DFT results

Zr2FeCo3 [R-3m] by DFT-r2SCAN → conventional cell volume (hexagonal axes, 18 atoms) 256.9 Å³, volume per atom 14.27 Å³
SrSnXe<sub>2</sub>F<sub>6</sub> [Fm-3m, No. 225] by DFT-r2SCAN → unit cell volume 776.4 Å³, number of atoms in the cell 40
CdHgSeTe [R3m, No. 160] by DFT-r2SCAN → unit cell volume (hexagonal axes) 387.7 Å³, number of formula units Z 3
In<sub>4</sub>PAs<sub>3</sub> [R3m, No. 160] by GFN1-xTB (tight binding) → volume of the unit cell (hexagonal axes) 664.0 Å³, number of formula units Z 3
TaTi<sub>2</sub> intermetallic [Cmmm, No. 65] by PET-OMat-S (machine-learned potential) → unit-cell volume (12 atoms) 209.1 Å³
lithium nickel oxide (Li<sub>2</sub>NiO<sub>3</sub>) [C2/m, No. 12] by r2SCAN+U → unit cell volume 188.9 Å³, number of atoms in the cell 24, volume per atom 7.870 Å³
Lu<sub>4</sub>Sb<sub>3</sub>Se [Pmm2, No. 25] by DFT-r2SCAN → unit-cell volume 219.7 Å³, number of formula units Z 1, volume per atom 27.46 Å³
NaSr2InBr6 [R3] by DFT-r2SCAN → unit cell volume (hexagonal axes, Z = 3) 1100 Å³